DFT results

| crystal | symmetry | system | functional | calculated gap at face [eV] |
|---|---|---|---|---|
| AgBiF4 | P4/mmm | (101) surface, ending in F over F and AgBi | r²SCAN | 2.24 |
| (110)-oriented chalcopyrite zinc silicon nitride surface | - | N-terminated, with ZnSi beneath | r²SCAN | 2.85 |
| (102)-oriented MgCdZn2Te4 surface | I-42m | MgCdZn2Te4-terminated, with MgCdZn2Te4 beneath | r2SCAN+rVV10 | 1.82 |
| (100)-oriented strontium bismuth tantalate surface | Aea2 | terminated by half a layer of O, with SrBi2Ta2O3 beneath | r²SCAN | 2.65 |
| (11-20)-oriented delafossite cuprous ferrite surface | R-3m | CuFeO2-terminated, with CuFeO2 beneath | r2SCAN+U | 0.93 |
| (110)-oriented Sr2ZnTeO6 surface | C2/m | terminated by half a layer of Zn, with O beneath | r²SCAN | 2.21 |
| (100)-oriented yttrium metaphosphate surface | P2_1/m | O-terminated, with 5 O beneath | r²SCAN | 5.69 |
| (100)-oriented γ-lithium thiophosphate surface | - | Li-terminated, with S beneath | r²SCAN | 2.70 |
| (001)-oriented La2SnO5 surface | Pnma | O-terminated, with O and Sn beneath | r²SCAN | 3.34 |
| SrV4O10 | P-1 | (01-1) surface, ending in O (out of VO) over V (out of VO) and O | r2SCAN+U | 1.01 |
| (001)-oriented RbLiBr2 surface | Cmcm | terminated by half a layer of RbLiBr, with Br beneath | r2SCAN+rVV10 | 4.68 |
| (100)-oriented KY(SeO3)2 surface | Pnma | Se-terminated, with O, 2 O and Y beneath | r²SCAN | 4.74 |
| (20-1)-oriented Ca2Bi2O2S3 surface | C2/m | S-terminated, with Bi beneath | r²SCAN | 2.02 |